Simulation summary

La6AsS5 in C2/m by r²SCAN+rVV10 => E_form -2.37 eV per atom
ordered Mg₂Ge₀.₅Si₀.₅ in R3̄m by HSE => E_form -0.26 eV per atom
B2 LaMg in Pm-3m by PET-OMat (a learned potential that was trained on PBE), at its own relaxed structure and not DFT's => E_form -0.11 eV per atom; vs expt.: formation enthalpy -24.3 kJ/mol (298 K)
LaEuZnTaO₆ in Pc by r²SCAN => E_form -3.09 eV per atom
ZnSnS2 in C2/m by r²SCAN+SOC (remark: doubtful: it includes the strain energy of another functional's geometry) => E_form -0.48 eV per atom
CaZn₃Fe₈O₁₆ in C2 by r²SCAN+U => E_form -1.80 eV per atom
Ca₂PdCu₄Ga₃ in P4̄m2 by r²SCAN => E_form -0.34 eV per atom
tetradymite (Bi2Te2S) in R-3m by r²SCAN+D3(BJ) => E_form -0.36 eV per atom
Ti₄Ni₂P₃ in Amm2 by GGA-PBEsol => E_form -1.16 eV per atom
Li₇Sn₃ in P2₁/m by r²SCAN => E_form -0.43 eV per atom
GaAl₂As₂Sb in P3m1 by DFT-LDA => E_form -0.32 eV per atom
Y6ScBN8 in P2/m by SCAN (remark: doubtful: it includes the strain energy of another functional's geometry) => E_form -1.45 eV per atom